DFT results

1. Li2CsBS3 in Pnma, No. 62: r2SCAN meta-GGA Cv (T = 50 K) 48.3 J/(mol K), Cv (T = 100 K) 79.8 J/(mol K), Cv (T = 200 K) 122.5 J/(mol K), Cv (T = 298 K) 142.8 J/(mol K), Cv (T = 600 K) 164.5 J/(mol K), Cv (T = 1000 K) 170.8 J/(mol K)
2. FeIr2Zn in P4/mmm: PBEsol+DMFT electronic specific heat coefficient 29.640 mJ/(mol K²)